DFT results

1. Cu5NiSn2 in Pm: PBEsol volume of the unit cell 108.3 Å³, number of atoms in the cell 8
2. TaPtSSe3 in P3m1: LDA volume of the conventional unit cell 121.9 Å³, number of atoms in the cell 6
3. RuAl5 in P4/mmm: PET-OMat-S (machine-learned potential) unit-cell volume (6 atoms) 93.45 Å³, volume per atom 15.58 Å³
4. W3ZrSe8 in P-6m2: GFN1-xTB (tight binding) unit-cell volume (12 atoms) 240.8 Å³
5. Mo2IrCo in P4/mmm: r²SCAN cell volume V 55.02 Å³, number of atoms in the cell 4
6. KNaSe in P4/nmm: PET-MAD-S 1.6+D3(BJ) (machine-learned potential) cell volume (Z = 2) 182.6 Å³
7. Sr3Mg2CoO6 in C2: r2SCAN+rVV10 volume of the unit cell (24 atoms) 361.7 Å³
8. YPS in P4/nmm: r²SCAN cell volume V 116.4 Å³, number of formula units Z 2, volume per atom 19.40 Å³
9. K2Na2NbW3O12 in Pmm2: r2SCAN+U volume of the conventional unit cell (20 atoms) 243.4 Å³, volume per atom 12.17 Å³
10. W2TcAsSe5 in Cm: optB86b-vdW cell volume V 365.0 Å³, number of atoms in the cell 18, volume per atom 20.28 Å³
11. Fe6Ga2B in P-62m: PBEsol unit cell volume 99.03 Å³, number of formula units Z 1
12. 3C-aluminum nitride: LDA unit-cell volume 82.23 Å³, number of atoms in the cell 8
13. Ni2PBr in P-4m2: PBEsol conventional cell volume 66.80 Å³, number of formula units Z 1
14. Cs2PbSnGeTe4 in Cm: PBEsol unit cell volume 666.0 Å³, number of atoms in the cell 18, volume per atom 37.00 Å³
15. Ta3VO8 in Cmmm: PBE unit-cell volume (24 atoms) 282.0 Å³
16. RhCuGa2 in P4222: r2SCAN+rVV10 unit cell volume (16 atoms) 213.0 Å³, volume per atom 13.31 Å³